Calculated properties

GdNiAl2 (space group Cmcm) | r2SCAN, quasi-harmonic to first order | r2SCAN-calculated average linear thermal expansivity at T = 300 K: 9.52 ×10⁻⁶ K⁻¹ | mean αL (r²SCAN, 300–1000 K): 10.1 ×10⁻⁶ K⁻¹ | average Grüneisen parameter at 300 K (r2SCAN): 1.18 | r2SCAN thermal pressure coefficient at 300 K: 2.50 MPa/K | r2SCAN a-axis CTE at 300 K: 11.9 ×10⁻⁶ K⁻¹ | r2SCAN lattice thermal expansion coefficient (1/b)(db/dT) at 300 K: 4.4 ×10⁻⁶ K⁻¹